- K3Ge(OH)S3·H2O (space group P-1), S on Ge's site, in equilibrium with the phases into which the crystal would decompose: r2SCAN with HSE06 band edges (remark: further charges may be stable) defect formation energy of the +2 charge state for E_F at the valence band edge 0.43 eV, defect formation energy of the +1 charge state for E_F at the valence band edge 2.23 eV, defect formation energy of the 0 charge state for E_F at the valence band edge 3.51 eV, defect formation energy of the -1 charge state for E_F at the valence band edge 6.42 eV, defect formation energy of the -2 charge state for E_F at the valence band edge 9.18 eV
- beta-SrNH, S(N), in the growth that favours it most: r2SCAN with HSE06 band edges (remark: further charges may be stable) defect formation energy of the -1 charge state for E_F at the valence band edge 4.42 eV
- PrHo3S6 (space group P21/m), Ho on Pr's site, in the growth that favours it most: r2SCAN with HSE06 band edges defect formation energy of the +2 charge state for E_F at the valence band edge 0.15 eV, defect formation energy of the +1 charge state for E_F at the valence band edge 0.58 eV, defect formation energy of the 0 charge state for E_F at the valence band edge 0.27 eV
- Ba2TiO4 (space group P21/c), Ti vacancy, in the growth that favours it most: r2SCAN with HSE06 band edges (remark: further charges may be stable) defect formation energy of the -3 charge state for E_F at the valence band edge 10.62 eV, defect formation energy of the -4 charge state for E_F at the valence band edge 13.64 eV
- Bi3InSn2Se8 (space group C2/m), Bi(In), in the growth that favours it most: r2SCAN+rVV10 with HSE06 band edges (remark: further charges may be stable) defect formation energy of the 0 charge state for E_F at the valence band edge 0.09 eV
- Bi2Si3O9 (space group P63/m), N(O), site 12i at 0.08 0.66 0.61, in the growth that favours it most: r2SCAN with HSE06 band edges defect formation energy of the +1 charge state for E_F at the valence band edge 2.77 eV, defect formation energy of the 0 charge state for E_F at the valence band edge 3.54 eV, defect formation energy of the -1 charge state for E_F at the valence band edge 5.46 eV
- cubic La2O3, Pr(La), site 24d at 0.28 0 0.25, in the growth that favours it most: r2SCAN with HSE06 band edges (remark: further charges may be stable) defect formation energy of the 0 charge state for E_F at the valence band edge -0.01 eV, defect formation energy of the -1 charge state for E_F at the valence band edge 4.63 eV
- anti-CdCl2-type Cs2O (space group R-3m), Na(Cs), in the growth that favours it most: r2SCAN+rVV10 with HSE06 band edges defect formation energy of the 0 charge state for E_F at the valence band edge 0.28 eV, defect formation energy of the -1 charge state for E_F at the valence band edge 2.58 eV
- In2TiO5 (space group Pnma), Ti on In's site, site 4c at 0.17 0.25 0.74, in the growth that favours it most: r2SCAN with HSE06 band edges (remark: further charges may be stable) defect formation energy of the +1 charge state for E_F at the valence band edge -2.60 eV, defect formation energy of the 0 charge state for E_F at the valence band edge 0.46 eV
- CsAgO (space group I4/mmm), Ba(Cs), in the growth that favours it most: r2SCAN+rVV10 with HSE06 band edges (remark: further charges may be stable) defect formation energy of the 0 charge state for E_F at the valence band edge 2.10 eV
- NbO(AsO4) (space group P4/n), Mo(As), in the growth that favours it most: r2SCAN with HSE06 band edges (remark: further charges may be stable) defect formation energy of the +1 charge state for E_F at the valence band edge -2.77 eV, defect formation energy of the 0 charge state for E_F at the valence band edge 1.16 eV
- ZnAu2F8 (space group P21/c), Zn on Au's site, in the growth that favours it most: r2SCAN with HSE06 band edges (remark: further charges may be stable) defect formation energy of the 0 charge state for E_F at the valence band edge 1.32 eV, defect formation energy of the -1 charge state for E_F at the valence band edge 3.62 eV
- kesterite Cu2ZnGeS4 (space group I-4), Sb on Ge's site, in the growth that favours it most: r2SCAN with HSE06 band edges defect formation energy of the +1 charge state for E_F at the valence band edge 0.43 eV, defect formation energy of the 0 charge state for E_F at the valence band edge 1.28 eV, defect formation energy of the -1 charge state for E_F at the valence band edge 2.66 eV
- Al2MoO6 (space group P42/mnm), Si(Al), in the growth that favours it most: r2SCAN with HSE06 band edges (remark: further charges may be stable) defect formation energy of the +1 charge state for E_F at the valence band edge -1.38 eV
- ZnBe3Te4 (space group P-43m), Al on Be's site, in the growth that favours it most: r2SCAN with HSE06 band edges defect formation energy of the +1 charge state for E_F at the valence band edge -0.75 eV, defect formation energy of the -1 charge state for E_F at the valence band edge 4.11 eV
- Ag2CuAsO4 (space group P1), As(Cu), in the growth that favours it most: r2SCAN with HSE06 band edges (remark: further charges may be stable) defect formation energy of the +2 charge state for E_F at the valence band edge 0.46 eV
- CaGeO3 perovskite (space group Pnma), H(i), in the growth that favours it most: r2SCAN with HSE06 band edges defect formation energy of the +1 charge state for E_F at the valence band edge -1.38 eV, defect formation energy of the 0 charge state for E_F at the valence band edge 2.48 eV
- Al5As3S3 (space group Pmm2), interstitial As, in the growth that favours it most: r2SCAN with HSE06 band edges defect formation energy of the +1 charge state for E_F at the valence band edge 1.17 eV, defect formation energy of the 0 charge state for E_F at the valence band edge 2.52 eV, defect formation energy of the -1 charge state for E_F at the valence band edge 3.93 eV
- TeO2 (space group C2/c), Al(Te), in the growth that favours it most: r2SCAN+rVV10 with HSE06 band edges (remark: further charges may be stable) defect formation energy of the 0 charge state for E_F at the valence band edge 3.98 eV, defect formation energy of the -1 charge state for E_F at the valence band edge 4.33 eV
- AgMg2GaTe4 (space group I-42m), Va(Ag), in the growth that favours it most: r2SCAN+rVV10 with HSE06 band edges (remark: further charges may be stable) defect formation energy of the 0 charge state for E_F at the valence band edge 1.05 eV, defect formation energy of the -1 charge state for E_F at the valence band edge 1.28 eV
- 2H-MoS2, Va(Mo), in the growth that favours it most: r2SCAN+rVV10 with HSE06 band edges (remark: The perfect crystal gains by a distortion that a defect or a carrier set off in another calculation, so it is probably unstable at 0 K, and these numbers are for the undistorted form) defect formation energy of the +2 charge state for E_F at the valence band edge 5.03 eV, defect formation energy of the +1 charge state for E_F at the valence band edge 4.87 eV, defect formation energy of the 0 charge state for E_F at the valence band edge 4.61 eV, defect formation energy of the -2 charge state for E_F at the valence band edge 5.67 eV, defect formation energy of the -3 charge state for E_F at the valence band edge 7.10 eV, defect formation energy of the -4 charge state for E_F at the valence band edge 8.91 eV
- InGa3O6 (space group Cm), In(Ga), site 2a at 0.79 0 0.25, in the growth that favours it most: r2SCAN with HSE06 band edges (remark: The perfect crystal gains by a distortion that a defect or a carrier set off in another calculation, so it is probably unstable at 0 K, and these numbers are for the undistorted form) defect formation energy of the 0 charge state for E_F at the valence band edge 0.01 eV
- BiRuSe (space group P21/c), I(Se), in the growth that favours it most: r2SCAN with HSE06 band edges (remark: further charges may be stable) defect formation energy of the +1 charge state for E_F at the valence band edge 1.18 eV, defect formation energy of the 0 charge state for E_F at the valence band edge 2.11 eV
- titanite-type CaGe2O5 (space group C2/c), Va(Ca), in the growth that favours it most: r2SCAN with HSE06 band edges defect formation energy of the +2 charge state for E_F at the valence band edge 3.87 eV, defect formation energy of the +1 charge state for E_F at the valence band edge 4.05 eV, defect formation energy of the -1 charge state for E_F at the valence band edge 5.23 eV, defect formation energy of the -2 charge state for E_F at the valence band edge 6.83 eV